Simulation summary

[DFT-PBEsol] L12 PtFe3 (space group Pm-3m): volume of the conventional unit cell (4 atoms) = 49.55 Å³
[DFT-r2SCAN] rhombohedral KBiSeTe (space group R3m): volume of the conventional unit cell (hexagonal axes, 12 atoms) = 405.7 Å³, volume per atom = 33.81 Å³